DFT results

r2SCAN+rVV10 run on Fe3MnN4 (space group I-42m), Cu substitutional on Mn (CuMn), site fraction 1/4 finished: substitution energy = 1.38 eV
r2SCAN+U and HSE06 run on Fe3O10P2 (space group P21/c) finished: frequency of the strongest IR mode = 1140 1/cm, IR intensity of the most intense mode = 2798 km/mol, total infrared absorption intensity = 19178 km/mol, highest polar LO phonon frequency = 1247 1/cm
DFT-HSE06 run on Cs2SiBr6 (space group Fm-3m) finished: calculated bandgap energy = 2.70 eV
DFT-HSE06 run on CuYCsCl5 (space group C2/c) finished: calculated bandgap energy = 3.89 eV
MS-PBEl run on Ir5W3 (space group Amm2), lattice fixed to that of V3Ir5 finished: DOS near EF (about ±0.2 eV) = 0.496 states/eV per atom
r2SCAN+rVV10 run on CaMg2BiAs (space group P3m1) finished: calculated slope of the minimum direct gap vs. ln(V/V0) = -3.48 eV, bulk modulus (K) = 46.7 GPa
r2SCAN with HSE06 band edges run on crystalline Mo3HfN4 in contact with a-ZrO2, interfacial oxygen 7 nm⁻² (remark: a learned potential made the glass; doubtful) finished: barrier height ΦBp = 4.076 eV
DFT-r2SCAN run on ScZnO2 (space group P3m1) finished: mass density = 4.76 g/cm3, decomposition energy (negative if stable) = 86 meV/atom, cohesive energy (E_coh) = 5.53 eV atom⁻¹, DOS at the Fermi level = 0.04 per eV per atom
DFT-r2SCAN run on La2GeSi3 (space group Pmm2) finished: interband ε2 at 3 eV = 9.8, interband ε2 at 5 eV = 7.7
HSE06 + spin-orbit coupling run on BaCaMgAsP (space group Cmc21), electrons finished: S at carrier concentration 1e+18 cm⁻³ and T = 600 K = -486 uV/K, S at carrier concentration 1e+19 cm⁻³ and T = 600 K = -291 uV/K, S at carrier concentration 1e+20 cm⁻³ and T = 600 K = -123 uV/K, S at carrier concentration 1e+21 cm⁻³ and T = 600 K = -55 uV/K
r2SCAN+U+rVV10 run on SnCoLa2O6 (space group P21/c) finished: max. atomic moment = 2.55 μB, saturation magnetisation μ_0M_s = 0.00 T, energetic preference for ferromagnetism over the lowest-lying alternative ordering = -65.8 meV per magnetic atom
r2SCANh run on InIrZrMg (space group F-43m), -1.5% (001) biaxial strain finished: average volume per atom = 17.7 Å3/atom
DFT-r2SCAN run on WPt2O5 (space group I41/a) finished: average volume per atom = 13.7 Å3/atom
DFT-r2SCAN run on PbReO4Cl (space group Pmn21) finished: electron band mass = 4.60 mₑ
DFT-r2SCAN run on Sn2CuY3 (space group Pnma) finished: N(EF) = 0.58 per eV per atom
DFT-r2SCAN run on SrNa2Ge (space group Fm-3m), (311) surface plane (remark: perhaps lowered by a distortion) finished: surface formation energy = 0.34 J/m^2
DFT-r2SCAN run on Al2Ta2Ti (space group P4/mbm) finished: CIE L* = 73, CIELAB a* = 1, CIELAB b* = -1, chroma (C*ab) = 1
DFT-r2SCAN run on Sc2MgAg (space group P4/mmm) finished: elastic modulus c11 = 95.6 GPa, elastic modulus c12 = 61.0 GPa, elastic modulus c13 = 48.8 GPa, elastic modulus c33 = 79.1 GPa, elastic modulus c44 = 49.8 GPa, elastic modulus c66 = 54.9 GPa
DFT-r2SCAN run on MnHfSi (space group Pnma), (100) surface plane, terminated by half a layer of Hf over Hf finished: work function = 3.42 eV
DFT-r2SCAN run on Co13Fe2 (space group P-1) finished: average energy of a set of vacancies = 1.72 eV
r2SCAN+rVV10 run on ordered Mg0.25Cd0.75Te (space group I-42m), (110) surface plane finished: surface formation energy = 0.40 J/m^2
DFT-r2SCAN run on Mn23B6 (space group Fm-3m) finished: Mn 3d partial density of states at the Fermi level per eV per Mn atom = 0.61, B 2p partial density of states at the Fermi level per eV per B atom = 0.090
DFT-r2SCAN run on Ag2CaTeSe4 (space group Imma) finished: elastic modulus c44 = 18.1 GPa, elastic modulus c55 = 17.5 GPa, elastic modulus c66 = 25.5 GPa
DFT-r2SCAN run on Er2Ti2O7 (space group Fd-3m) finished: Fröhlich coupling constant α for electrons = 2.62, Eb (electron polaron) = 215 meV, effective mass of the electron polaron = 2.0 mₑ, effective longitudinal optical phonon frequency = 79 meV